DFT results

Crystal, Space group, Method, Theoretical density [g cm⁻³], Energy relative to competing phases [meV per atom], Cohesive energy Ec [eV per atom], N(EF) [per eV per atom]
trigonal Ni3CuAl2, "P-3m1, no. 164", r²SCAN, 7.12, 12, 4.65, 0.54